{"formula": "monoclinic vanadium triiodide", "sg": "C2/c", "measured": "VI3 (BiI3 type, R-3): formation enthalpy -67 kcal/mol (298 K); VI3 (rhombohedral, R-3): density 5.21 g/cm³", "xc": "r2SCAN+U+rVV10", "energy above the convex hull [meV atom⁻¹]": 30, "mass density [g/cc]": 4.99, "ΔEf with SOC [eV/atom]": -0.540}
{"formula": "tetragonal TlLa5Se8", "sg": "I-4", "measured": "TlLa5Se8 (Th3P4 type, I-43d): density 6.64 g/cm³ (X-ray)", "xc": "r2SCAN+rVV10", "energy above the convex hull [meV atom⁻¹]": 0.0, "cohesive energy per atom [eV/atom]": 5.38, "mass density [g/cc]": 6.69, "ΔEf with SOC [eV/atom]": -2.153}